- I-4 ZnAl2Se4(100) on Fdd2 TiP2S6(100): r2SCAN+rVV10 with HSE06 band edges valence band step from TiP2S6 to ZnAl2Se4 0.13 eV, conduction band step from TiP2S6 to ZnAl2Se4 1.03 eV
- BaSnO3(100) [Pm-3m] with a LaN(100) [Fm-3m] overlayer: r2SCAN+rVV10 work of separation 1.62 J m-2, shortest interatomic distance across the interface 2.32 Å, interfacial dipole -1.54 eV
- PtMnTe4 in C2/m, monoclinic: r2SCAN+rVV10 Drude plasma frequency 3.06 eV, root-mean-square Fermi velocity 5.50 ×10⁵ m/s, product of electrical resistivity ρ and carrier mean free path λ 31.4 ×10⁻¹⁶ Ω m², minimum unscreened plasma frequency 2.90 eV, Drude plasma energy (maximum over directions) 3.24 eV, ρ × λ (best axis) 27.1 ×10⁻¹⁶ Ω m²
- MgAgAu2 in Fm-3m: r2SCAN volume 17.5 A^3/atom
- In4TiMg2 in Cmmm, orthorhombic: r2SCAN net magnetization 0.00 Bohr magnetons per atom
- MnNb3C in Cmcm, orthorhombic: PBEsol volume 13.9 A^3/atom
- InPt15Mg4 in P4/mmm, tetragonal: r2SCAN ρλ along the worst axis 13.6 ×10⁻¹⁶ Ω m²
- ErMnSi in Pnma: r2SCAN theoretical density 7.49 g/cc, energy relative to competing phases -8 meV atom⁻¹, density of states at the Fermi level 0.76 per eV per atom
- Nb8Ga7ScBa16O48 in Fm-3m, cubic: r2SCAN volume 13.2 A^3/atom
- Na2Sb2C2O4F6 in C2/c, monoclinic: r2SCAN theoretical density 3.68 g/cc, energy relative to competing phases 29 meV atom⁻¹, cohesive energy per atom 4.55 eV atom⁻¹
- Au2Cu2Co3Sc2 in Fmm2, orthorhombic: MACE-MPA-0 (machine-learned potential) highest zone-center phonon frequency of the computed cell 231.7 cm^-1
- Cu(100) contact to GaSe monolayer: r2SCAN+rVV10 unrelaxed separation energy per unit area 0.693 J m-2, interfacial separation d_int 2.42 Å, contact work function 4.63 eV, vacuum level shift on adding the 2D layer -0.573 eV
- Sc9Al3O2 in P-3m1: r2SCAN Drude plasma frequency 2.33 eV, root-mean-square Fermi velocity 2.50 ×10⁵ m/s, product of electrical resistivity ρ and carrier mean free path λ 24.2 ×10⁻¹⁶ Ω m², minimum unscreened plasma frequency 2.08 eV, Drude plasma energy (maximum over directions) 2.45 eV, ρ × λ (best axis) 21.5 ×10⁻¹⁶ Ω m²
- rutile tin dioxide in P42/mnm, tetragonal, Be_Sn center, in the growth limit that most favours this defect: r2SCAN with HSE06 band edges formation energy at the VBM for charge state +2 3.31 eV, formation energy at the VBM for charge state +1 4.11 eV, formation energy at the VBM for charge state -1 6.74 eV, formation energy at the VBM for charge state -2 8.53 eV
- Fm-3m Au(110) on Ama2 Sr2GeSe4(010), fit 2: r2SCAN+rVV10 shortest interatomic distance across the interface 2.55 Å, interfacial dipole 1.21 eV
- LiCaNp2O8 in C2/m: HSE06 calculated minimum direct band gap 2.35 eV
- AlTaIr2 in P4/mmm, tetragonal: r2SCAN asymmetry parameter η of the Ta EFG tensor 0.00, Vzz(Al) -0.20 ×10²¹ V/m², asymmetry parameter η of the Al EFG tensor 0.00
- CrKFr2F6 in Fm-3m, cubic: r2SCAN+U 3p orbital population per K atom (occupied states) 6.0, potassium 3p band centre (filled states only, valence band top at zero) -11.86 eV, 3d orbital population per Cr atom (occupied states) 3.9, chromium 3d band centre (filled states only, valence band top at zero) -1.88 eV, 2p orbital population per F atom (occupied states) 5.7, fluorine 2p band centre (filled states only, valence band top at zero) -3.21 eV
- (001) tetragonal lithium indium oxide surface: r2SCAN+rVV10 γ_surf 1.13 J m-2
- AgPtMg2 in Pmmm, orthorhombic: r2SCAN Vzz(Mg) -0.14 ×10²¹ V/m², magnitude of e²qQ/h at the Mg site 0.669 MHz, highest nuclear quadrupole resonance frequency of magnesium 0.201 MHz, Vzz(Ag) -1.32 ×10²¹ V/m², asymmetry parameter η of the Ag EFG tensor 0.64
- Pa2VO6 in Pnnm: r2SCAN shifted to the HSE06 gap static refractive index n(0) 2.36, ε_inf 5.58, n(589 nm) 2.72, long-wavelength birefringence 0.297, optical anisotropy Δn (589 nm) 0.676, direct-transition absorption onset at α = 1 × 10⁴ cm⁻¹ 1.93 eV
- Ba2SnF6 in Immm: r2SCAN lowest optical phonon frequency at Γ (imaginary shown as negative) -142.1 cm^-1, average high-frequency dielectric constant 2.664, polarization-averaged long-wavelength refractive index 1.632
- HfCr2K3Se6 in C2/m, monoclinic: r2SCAN+rVV10 local magnetic moment on Cr 3.32 μ_B, local magnetic moment on Hf 0.06 μ_B
- Bi5Au2Sr5 in C2/m, monoclinic: r2SCAN+rVV10 average Sr Bader charge 1.40 e, average Au Bader charge -0.93 e, average Bi Bader charge -1.02 e
- C12H10CdCl2N6S2 in P2/c: r2SCAN+rVV10 4d orbital population per Cd atom (occupied states) 10, cadmium 4d band centre (filled states only, valence band top at zero) -7.37 eV, 2p orbital population per C atom (occupied states) 2.4, carbon 2p band centre (filled states only, valence band top at zero) -5.59 eV, 2p orbital population per N atom (occupied states) 3.2, nitrogen 2p band centre (filled states only, valence band top at zero) -5.04 eV
- R-phase bismuth ferrite, applied [1-100]–[11-20] shear of +5.4%: HSE06 average distance from each atom to its closest neighbor 1.996 Å, distance from iron to the closest atom in its first coordination shell 1.935 Å, largest Fe–ligand distance in the first coordination shell 2.194 Å
- SnZnRb2Te4 in I-42m, tetragonal, -1% strain applied along the [001] axis: PBEsol orientationally averaged effective hole mass (harmonic average) 0.649 m0, strain-induced change in total energy 0.533 meV atom⁻¹, axial stress under uniaxial loading (tensile positive) -0.458 GPa
- Au2ZnGeS4 in I-4: r2SCAN theoretical density 6.494 g/cc, average distance from each atom to its closest neighbor 2.325 Å, a-axis length 5.637 Å, cell parameter along the c axis 10.63 Å, average distance from Au to its 4 nearest neighbors 2.506 Å
- Au2Pd2V in I4/mmm, tetragonal: r2SCAN net magnetization 0.00 Bohr magnetons per atom
- Ag2CdGeTe2Se2 in C2: r2SCAN r2SCAN electron-phonon coupling constant λ at a doping of 0.1 holes per atom 0.40, logarithmic average frequency of the Eliashberg function α²F(ω) from r2SCAN with 0.1 doped holes per atom 5.9 meV, superconducting Tc from an anisotropic r2SCAN calculation at a hole concentration of 0.1 per atom 0.2 K, r2SCAN Tc for p-type doping of 0.1 holes per atom 0.2 K
- Mg0.125Zn0.875O/ZnO on GaN(10−10): HSE06 + SOC (remark: this method failed a lab check: barrier for holes) valence band step from ZnO to Mg0.125Zn0.875O -0.101 eV
- (111) Tl5Sr3 surface in Cmcm, orthorhombic, Sr-terminated, with Sr and 2 Tl beneath: r2SCAN γ_surf 0.49 J m-2